| Compound | Space group | System | Functional | Remark | Result |
|---|---|---|---|---|---|
| ZrNbMoN5 | P-1 | no spin | r2SCAN | - | mass density 5.47 g/cm3; cohesive energy of the solid 6.14 eV/atom |
| Co2N | Pnnm | - | HSE06 | - | conduction-band effective mass along the lightest axis 0.45 m_0; largest principal electron effective mass 2.3 m_0; electron effective mass for density of states calculations 2.6 m_0; Nc at 300 K 1e+20 cm^-3; valence-band hole effective mass 0.62 m_0; effective mass of holes mh along the lowest-mass direction 0.47 m_0 |
| Ag2CdSnTe4 | I-42m | electrons | r²SCAN + spin-orbit coupling | The undoped crystal's own electrons and holes change the coefficient by 10 μV/K or more up to 10¹⁸ per cm³ at 300 K, up to 10¹⁹ at 600 K and up to 10¹⁹ at 900 K, and the second set's often at heavier doping and lower temperature too. Those values hang on the gap, and on giving electrons and holes the same relaxation time. r2SCAN usually makes a gap too narrow. HSE06 gives these bands a gap of 0.38 eV | highest power factor normalised by the relaxation time at 300 K 3.8 ×10¹⁰ W/(m K² s); highest power factor normalised by the relaxation time at 600 K 12 ×10¹⁰ W/(m K² s); highest power factor normalised by the relaxation time at 900 K 20 ×10¹⁰ W/(m K² s) |
| Li3Y3VS8 | R-3m | - | r2SCAN | - | m* of holes parallel to the (001) plane 18 m_0; hole effective mass along c 24 m_0 |
| Zr2Se (0001) | P63/mmc | - | r²SCAN+rVV10 | - | surface energy γ 1.52 J/m^2 |
| Al6Te2S | C2/m | - | PBEsol | - | heat of formation -0.05 eV/atom |
| AlH5C6OCl2 | P-1 | - | r²SCAN+rVV10 shifted to the HSE06 gap | - | refractive index in the long-wavelength limit 1.72; ion-clamped dielectric constant 2.94; 589 nm refractive index 1.75; optical anisotropy Δn in the long-wavelength limit 0.216; birefringence (λ = 589 nm) 0.242; Abbe coefficient 30 |
| Cu2BeSiSe4 | I-42m | Li atom occupying a Be lattice site (Li_{Be}), in the growth that favours it most | r²SCAN with HSE06 band edges | - | defect formation enthalpy with the Fermi energy at midgap -0.39 eV |
| amorphous Ti-Zn-Nb-O (cation ratio Ti:Zn:Nb = 47:34:19) | - | - | r²SCAN+rVV10 | a learned potential made the glass | harmonic lattice specific heat CV at 500 K 0.675 J g⁻¹ K⁻¹; harmonic lattice specific heat CV at 600 K 0.698 J g⁻¹ K⁻¹ |
| In2SeBr2Cl2 | Fmmm | - | B1WC | - | E_mix (ref. In2SeCl4 and In2SeBr4, both I4/mmm) 0.414 meV atom⁻¹ |
| Li2TeO4 | P4122 | - | HSE06 | - | ion-clamped dielectric constant 3.06; real part of the refractive index 1.75; birefringence magnitude 0.030; R (below Eg) 0.074; αe 7.36 Å³ per formula unit |
| amorphous La2O3 | - | As on La's site, mean over sites | HSE06 | this method failed its lab check; a learned potential made the glass | (0/+2) defect level above the top of the valence band 2.27 eV; (0/+2) defect level below the bottom of the conduction band 2.47 eV |